DFT results

Formula  Symmetry  Method  Result  experiment
hexagonal ordered Ti3Ga0.5Al0.5  P-6m2, #187  r2SCAN  E_hull 0.0 meV/atom; cohesive energy (E_coh) 4.64 eV per atom; Fermi-level density of states 0.38 per eV per atom; bare electronic specific heat coefficient γ 3.60 mJ/(mol K²); density ρ 4.86 g/cm^3  -
monoclinic PaYRb2Se4  P2/m, #10  r²SCAN+rVV10  E_hull 30 meV/atom; cohesive energy (E_coh) 4.74 eV per atom; Fermi-level density of states 0.43 per eV per atom; bare electronic specific heat coefficient γ 8.16 mJ/(mol K²); density ρ 5.47 g/cm^3; formation energy per atom including spin-orbit coupling -1.771 eV per atom  -
tetragonal ZnRh2La3  P4/mmm, #123  r2SCAN  E_hull 102 meV/atom; cohesive energy (E_coh) 4.59 eV per atom; Fermi-level density of states 0.59 per eV per atom; bare electronic specific heat coefficient γ 8.40 mJ/(mol K²); density ρ 7.90 g/cm^3  -
tetragonal AsTe  I4/mmm, #139  r²SCAN+rVV10  E_hull 114 meV/atom; cohesive energy (E_coh) 2.67 eV per atom; Fermi-level density of states 0.31 per eV per atom; bare electronic specific heat coefficient γ 1.46 mJ/(mol K²); density ρ 6.24 g/cm^3; formation energy per atom including spin-orbit coupling 0.110 eV per atom  -
ScZrAl  P4/nmm  r2SCAN  E_hull 82 meV/atom; cohesive energy (E_coh) 4.75 eV per atom; Fermi-level density of states 0.64 per eV per atom; bare electronic specific heat coefficient γ 4.53 mJ/(mol K²); density ρ 4.30 g/cm^3  -
hexagonal Sn3CoHf5  P6_3/mcm, #193  r2SCAN  E_hull 18 meV/atom; cohesive energy (E_coh) 5.56 eV per atom; Fermi-level density of states 0.67 per eV per atom; bare electronic specific heat coefficient γ 14.13 mJ/(mol K²); density ρ 11.86 g/cm^3; formation energy per atom including spin-orbit coupling -0.416 eV per atom  -
cubic Fe13Si3  Pm-3m, #221  r2SCAN  E_hull 17 meV/atom; cohesive energy (E_coh) 4.82 eV per atom; Fermi-level density of states 0.71 per eV per atom; bare electronic specific heat coefficient γ 26.7 mJ/(mol K²); density ρ 7.42 g/cm^3  -
Ba2Rh2Zn3  C2/m  r2SCAN  E_hull 30 meV/atom; cohesive energy (E_coh) 3.14 eV per atom; Fermi-level density of states 0.51 per eV per atom; bare electronic specific heat coefficient γ 8.33 mJ/(mol K²); density ρ 7.08 g/cm^3  -
rhombohedral CoW  R-3m, #166  r2SCAN  E_hull 94 meV/atom; cohesive energy (E_coh) 6.25 eV per atom; Fermi-level density of states 0.75 per eV per atom; bare electronic specific heat coefficient γ 3.52 mJ/(mol K²); density ρ 15.64 g/cm^3; formation energy per atom including spin-orbit coupling 0.104 eV per atom  -
rhombohedral Cu3Ca  R-3m, #166  r2SCAN  E_hull 11 meV/atom; cohesive energy (E_coh) 3.54 eV per atom; Fermi-level density of states 0.37 per eV per atom; bare electronic specific heat coefficient γ 3.48 mJ/(mol K²); density ρ 6.06 g/cm^3  -
trigonal MnSrAsO6  P312, #149  r²SCAN+U  E_hull 107 meV/atom; Fermi-level density of states 0.20 per eV per atom; bare electronic specific heat coefficient γ 4.23 mJ/(mol K²); density ρ 4.59 g/cm^3  -
monoclinic Al2Ga2Mg7  C2/m, #12  r2SCAN  E_hull 72 meV/atom; cohesive energy (E_coh) 2.28 eV per atom; Fermi-level density of states 0.36 per eV per atom; bare electronic specific heat coefficient γ 9.2 mJ/(mol K²); density ρ 2.71 g/cm^3  -
monoclinic In3Cu2Mg4  C2/m, #12  r2SCAN  E_hull 52 meV/atom; cohesive energy (E_coh) 2.51 eV per atom; Fermi-level density of states 0.30 per eV per atom; bare electronic specific heat coefficient γ 6.30 mJ/(mol K²); density ρ 5.24 g/cm^3  -
tetragonal IrRuCaB2  I-4m2, #119  r2SCAN  E_hull 38 meV/atom; cohesive energy (E_coh) 6.14 eV per atom; Fermi-level density of states 0.29 per eV per atom; bare electronic specific heat coefficient γ 3.45 mJ/(mol K²); density ρ 7.65 g/cm^3; formation energy per atom including spin-orbit coupling -0.554 eV per atom  -
orthorhombic Mg3EuGe3  Cmcm, #63  r2SCAN  E_hull 10 meV/atom; cohesive energy (E_coh) 3.17 eV per atom; Fermi-level density of states 0.18 per eV per atom; bare electronic specific heat coefficient γ 3.01 mJ/(mol K²); density ρ 4.70 g/cm^3  -
tetragonal SnZrTe  I4/mmm, #139  r2SCAN  E_hull 93 meV/atom; cohesive energy (E_coh) 4.43 eV per atom; Fermi-level density of states 0.48 per eV per atom; bare electronic specific heat coefficient γ 3.39 mJ/(mol K²); density ρ 7.59 g/cm^3; formation energy per atom including spin-orbit coupling -0.685 eV per atom  SnZrTe (tetragonal, P4/nmm): density 7.826 g/cm³ (calculated from X-ray cell)
cubic Mg6Sb2N  Fm-3m, #225  r2SCAN  E_hull 112 meV/atom; cohesive energy (E_coh) 2.69 eV per atom; Fermi-level density of states 0.50 per eV per atom; bare electronic specific heat coefficient γ 10.62 mJ/(mol K²); density ρ 3.84 g/cm^3; formation energy per atom including spin-orbit coupling -0.451 eV per atom  -
monoclinic Pd3Si  C2/m, #12  r2SCAN  E_hull 72 meV/atom; cohesive energy (E_coh) 4.78 eV per atom; Fermi-level density of states 0.15 per eV per atom; bare electronic specific heat coefficient γ 1.40 mJ/(mol K²); density ρ 9.98 g/cm^3  Pd3Si (Fe3C type, Pnma): density 10.12 g/cm³
monoclinic Au2PtRhBa8  P2/m, #10  r2SCAN  E_hull 0.0 meV/atom; cohesive energy (E_coh) 3.39 eV per atom; Fermi-level density of states 0.47 per eV per atom; bare electronic specific heat coefficient γ 13.4 mJ/(mol K²); density ρ 5.44 g/cm^3; formation energy per atom including spin-orbit coupling -0.519 eV per atom  -
G-phase Fe16Nb6Si7  -  r2SCAN  E_hull 76 meV/atom; cohesive energy (E_coh) 5.34 eV per atom; Fermi-level density of states 0.60 per eV per atom; bare electronic specific heat coefficient γ 40.9 mJ/(mol K²); density ρ 7.43 g/cm^3  -
monoclinic thallium antimonide (TlSb)  C2/m, #12  r²SCAN+rVV10  E_hull 31 meV/atom; cohesive energy (E_coh) 2.57 eV per atom; Fermi-level density of states 0.30 per eV per atom; bare electronic specific heat coefficient γ 1.40 mJ/(mol K²); density ρ 8.60 g/cm^3; formation energy per atom including spin-orbit coupling 0.037 eV per atom  -
hexagonal Zn6TiZr2  P6/mmm, #191  r2SCAN  E_hull 61 meV/atom; cohesive energy (E_coh) 3.05 eV per atom; Fermi-level density of states 0.68 per eV per atom; bare electronic specific heat coefficient γ 14.49 mJ/(mol K²); density ρ 7.02 g/cm^3  -
Hf2C  R-3m  r2SCAN  E_hull 38 meV/atom; cohesive energy (E_coh) 7.52 eV per atom; Fermi-level density of states 0.65 per eV per atom; bare electronic specific heat coefficient γ 4.59 mJ/(mol K²); density ρ 12.5 g/cm^3; formation energy per atom including spin-orbit coupling -0.738 eV per atom  -
hexagonal Ga3CoNb2  P6_3/mmc, #194  r2SCAN  E_hull 0.0 meV/atom; cohesive energy (E_coh) 4.74 eV per atom; Fermi-level density of states 0.44 per eV per atom; bare electronic specific heat coefficient γ 6.24 mJ/(mol K²); density ρ 8.63 g/cm^3  -
monoclinic cobalt monosilicide (CoSi)  C2/m, #12  r2SCAN  E_hull 90 meV/atom; cohesive energy (E_coh) 5.09 eV per atom; Fermi-level density of states 0.36 per eV per atom; bare electronic specific heat coefficient γ 1.70 mJ/(mol K²); density ρ 6.82 g/cm^3  CoSi (B20, P213): Sommerfeld coefficient 1.1 mJ/(mol K²); CoSi (P213): density 6.582 g/cm³ (X-ray)
orthorhombic Pd3Ba2  Cmce, #64  r2SCAN  E_hull 0.0 meV/atom; cohesive energy (E_coh) 3.90 eV per atom; Fermi-level density of states 0.22 per eV per atom; bare electronic specific heat coefficient γ 2.60 mJ/(mol K²); density ρ 7.75 g/cm^3  -
clathrate-II Na2CsSi17  -  r2SCAN  E_hull 0.0 meV/atom; cohesive energy (E_coh) 4.16 eV per atom; Fermi-level density of states 0.26 per eV per atom; bare electronic specific heat coefficient γ 12.4 mJ/(mol K²); density ρ 2.70 g/cm^3  -
monoclinic Sn2Cu2Ca  C2/m, #12  r2SCAN  E_hull 0.0 meV/atom; cohesive energy (E_coh) 3.62 eV per atom; Fermi-level density of states 0.34 per eV per atom; bare electronic specific heat coefficient γ 4.00 mJ/(mol K²); density ρ 6.37 g/cm^3; formation energy per atom including spin-orbit coupling -0.340 eV per atom  -
Ca2Au4Ga3Bi  P-4m2  r2SCAN  E_hull 73 meV/atom; cohesive energy (E_coh) 3.39 eV per atom; Fermi-level density of states 0.43 per eV per atom; bare electronic specific heat coefficient γ 10.1 mJ/(mol K²); density ρ 9.69 g/cm^3; formation energy per atom including spin-orbit coupling -0.522 eV per atom  -
Cr5B6  Cmmm  r2SCAN  E_hull 13 meV/atom; cohesive energy (E_coh) 5.35 eV per atom; Fermi-level density of states 0.48 per eV per atom; bare electronic specific heat coefficient γ 12.4 mJ/(mol K²); density ρ 6.04 g/cm^3  -
cubic ordered Mg0.5Cd0.5Ag  Fm-3m, #225  r2SCAN  E_hull 0.0 meV/atom; cohesive energy (E_coh) 2.28 eV per atom; Fermi-level density of states 0.26 per eV per atom; bare electronic specific heat coefficient γ 1.22 mJ/(mol K²); density ρ 8.00 g/cm^3  -
monoclinic Zn4Ag3Cu2  C2/m, #12  r2SCAN  E_hull 66 meV/atom; cohesive energy (E_coh) 2.49 eV per atom; Fermi-level density of states 0.23 per eV per atom; bare electronic specific heat coefficient γ 4.86 mJ/(mol K²); density ρ 9.11 g/cm^3  -